First-principles data

## YAsSe [Pnma]
r2SCAN+SOC results
remark: The undoped crystal's own electrons and holes change the coefficient by 10 μV/K or more up to 10¹⁹ per cm³ at 300 K, up to 10²⁰ at 600 K and up to 10²⁰ at 900 K, and the second set's often at heavier doping and lower temperature too. Those values, of which some even have their sign reversed, hang on the gap, and on giving electrons and holes the same relaxation time. r2SCAN usually makes a gap too narrow
relaxation-time-normalized electrical conductivity of the undoped crystal parallel to the c axis at 300 K: 1.1 ×10¹⁸ per Ω m s
relaxation-time-normalized electrical conductivity of the undoped crystal parallel to the c axis at 600 K: 5.0 ×10¹⁸ per Ω m s
relaxation-time-normalized electrical conductivity of the undoped crystal parallel to the c axis at 900 K: 10 ×10¹⁸ per Ω m s

## Ca$_{3}$TeS$_{2}$ [P$\bar{3}$m1]
r2SCAN+SOC results
σ$_{aa}$/τ at zero doping and T = 900 K: 0.0026 ×10¹⁸ per Ω m s
relaxation-time-normalized electrical conductivity of the undoped crystal parallel to the c axis at 900 K: 0.0014 ×10¹⁸ per Ω m s

## BiCdSe$_{2}$I [C2/m]
HSE06+SOC results
σ/τ in the direction of maximum conductivity at zero doping and T = 900 K: 0.0013 ×10¹⁸ per Ω m s
intrinsic conductivity per relaxation time σ/τ at 900 K along the second most conductive axis: 0.00027 ×10¹⁸ per Ω m s
undoped conductivity-to-relaxation-time ratio in the third most conductive principal direction at 900 K: 0.00022 ×10¹⁸ per Ω m s

## Ag$_{5}$VO$_{4}$F$_{2}$ [Amm2]
r2SCAN+SOC results
remark: The undoped crystal's own electrons and holes change the coefficient by 10 μV/K or more up to 10¹⁹ per cm³ at 900 K, and the second set's often at heavier doping and lower temperature too. Those values hang on the gap, and on giving electrons and holes the same relaxation time. r2SCAN usually makes a gap too narrow. HSE06 gives these bands a gap of 1.97 eV
600 K conductivity-to-relaxation-time ratio (undoped): 0.00064 ×10¹⁸ per Ω m s
900 K conductivity-to-relaxation-time ratio (undoped): 0.027 ×10¹⁸ per Ω m s

## HfGeTe [P4/nmm]
HSE06+SOC results
σ$_{aa}$/τ at zero doping and T = 300 K: 410 ×10¹⁸ per Ω m s
σ$_{aa}$/τ at zero doping and T = 600 K: 410 ×10¹⁸ per Ω m s
σ$_{aa}$/τ at zero doping and T = 900 K: 400 ×10¹⁸ per Ω m s
relaxation-time-normalized electrical conductivity of the undoped crystal parallel to the c axis at 300 K: 21 ×10¹⁸ per Ω m s
relaxation-time-normalized electrical conductivity of the undoped crystal parallel to the c axis at 600 K: 21 ×10¹⁸ per Ω m s
relaxation-time-normalized electrical conductivity of the undoped crystal parallel to the c axis at 900 K: 21 ×10¹⁸ per Ω m s

## MgHg$_{2}$Cd$_{2}$Te$_{5}$ [I$\bar{4}$m2]
HSE06+SOC results
σ$_{aa}$/τ at zero doping and T = 600 K: 0.0017 ×10¹⁸ per Ω m s
σ$_{aa}$/τ at zero doping and T = 900 K: 0.038 ×10¹⁸ per Ω m s
relaxation-time-normalized electrical conductivity of the undoped crystal parallel to the c axis at 600 K: 0.0014 ×10¹⁸ per Ω m s
relaxation-time-normalized electrical conductivity of the undoped crystal parallel to the c axis at 900 K: 0.030 ×10¹⁸ per Ω m s

## BaGaGeH [P3m1]
r2SCAN+SOC results
remark: The undoped crystal's own electrons and holes change the coefficient by 10 μV/K or more up to 10¹⁸ per cm³ at 600 K and up to 10¹⁹ at 900 K, and the second set's often at heavier doping and lower temperature too. Those values, of which some even have their sign reversed, hang on the gap, and on giving electrons and holes the same relaxation time. r2SCAN usually makes a gap too narrow. HSE06 gives these bands a gap of 0.81 eV
σ$_{aa}$/τ at zero doping and T = 300 K: 9.1e-05 ×10¹⁸ per Ω m s
σ$_{aa}$/τ at zero doping and T = 600 K: 0.036 ×10¹⁸ per Ω m s
σ$_{aa}$/τ at zero doping and T = 900 K: 0.38 ×10¹⁸ per Ω m s
relaxation-time-normalized electrical conductivity of the undoped crystal parallel to the c axis at 300 K: 9.7e-06 ×10¹⁸ per Ω m s
relaxation-time-normalized electrical conductivity of the undoped crystal parallel to the c axis at 600 K: 0.0043 ×10¹⁸ per Ω m s
relaxation-time-normalized electrical conductivity of the undoped crystal parallel to the c axis at 900 K: 0.061 ×10¹⁸ per Ω m s

## Cu2CdSiTe2Se2 [Fmm2]
HSE06+SOC results
600 K conductivity-to-relaxation-time ratio (undoped): 9.6e-05 ×10¹⁸ per Ω m s
900 K conductivity-to-relaxation-time ratio (undoped): 0.0068 ×10¹⁸ per Ω m s

## HoD3-type thulium trihydride
r2SCAN+SOC results
remark: The undoped crystal's own electrons and holes change the coefficient by 10 μV/K or more up to 10¹⁹ per cm³ at 300 K, up to 10²⁰ at 600 K and up to 10²⁰ at 900 K, and the second set's often at heavier doping and lower temperature too. Those values hang on the gap, and on giving electrons and holes the same relaxation time. r2SCAN can close a real gap. In the DFT code and without spin-orbit coupling, HSE06 gives these bands a gap of 0.12 eV
σ$_{aa}$/τ at zero doping and T = 300 K: 3.7 ×10¹⁸ per Ω m s
σ$_{aa}$/τ at zero doping and T = 600 K: 5.4 ×10¹⁸ per Ω m s
σ$_{aa}$/τ at zero doping and T = 900 K: 7.3 ×10¹⁸ per Ω m s
relaxation-time-normalized electrical conductivity of the undoped crystal parallel to the c axis at 300 K: 3.6 ×10¹⁸ per Ω m s
relaxation-time-normalized electrical conductivity of the undoped crystal parallel to the c axis at 600 K: 5.4 ×10¹⁸ per Ω m s
relaxation-time-normalized electrical conductivity of the undoped crystal parallel to the c axis at 900 K: 7.2 ×10¹⁸ per Ω m s

## BaIn [Cmcm]
HSE06+SOC results
σ$_{aa}$/τ at zero doping and T = 300 K: 70 ×10¹⁸ per Ω m s
σ$_{aa}$/τ at zero doping and T = 600 K: 73 ×10¹⁸ per Ω m s
σ$_{aa}$/τ at zero doping and T = 900 K: 77 ×10¹⁸ per Ω m s
undoped electrical conductivity over relaxation time along the b axis at 300 K: 81 ×10¹⁸ per Ω m s
undoped electrical conductivity over relaxation time along the b axis at 600 K: 82 ×10¹⁸ per Ω m s
undoped electrical conductivity over relaxation time along the b axis at 900 K: 84 ×10¹⁸ per Ω m s

## Li2PtH2 [Immm]
r2SCAN+SOC results
remark: The undoped crystal's own electrons and holes change the coefficient by 10 μV/K or more up to 10²¹ per cm³ at 300 K, up to 10²¹ at 600 K and up to 10²¹ at 900 K, and the second set's often at heavier doping and lower temperature too. Those values hang on the overlap, and on giving electrons and holes the same relaxation time. r2SCAN can close a real gap. HSE06 gives these bands no gap
σ$_{aa}$/τ at zero doping and T = 300 K: 570 ×10¹⁸ per Ω m s
σ$_{aa}$/τ at zero doping and T = 600 K: 560 ×10¹⁸ per Ω m s
σ$_{aa}$/τ at zero doping and T = 900 K: 550 ×10¹⁸ per Ω m s
undoped electrical conductivity over relaxation time along the b axis at 300 K: 450 ×10¹⁸ per Ω m s
undoped electrical conductivity over relaxation time along the b axis at 600 K: 450 ×10¹⁸ per Ω m s
undoped electrical conductivity over relaxation time along the b axis at 900 K: 450 ×10¹⁸ per Ω m s

## AgInTeSe [I2$_{1}$2$_{1}$2$_{1}$]
r2SCAN+SOC results
remark: The undoped crystal's own electrons and holes change the coefficient by 10 μV/K or more up to 10¹⁸ per cm³ at 600 K and up to 10¹⁹ at 900 K, and the second set's often at heavier doping and lower temperature too. Those values, of which some even have their sign reversed, hang on the gap, and on giving electrons and holes the same relaxation time. r2SCAN usually makes a gap too narrow. HSE06 gives these bands a gap of 0.81 eV
relaxation-time-normalized electrical conductivity of the undoped crystal parallel to the c axis at 300 K: 0.00081 ×10¹⁸ per Ω m s
relaxation-time-normalized electrical conductivity of the undoped crystal parallel to the c axis at 600 K: 0.086 ×10¹⁸ per Ω m s
relaxation-time-normalized electrical conductivity of the undoped crystal parallel to the c axis at 900 K: 0.50 ×10¹⁸ per Ω m s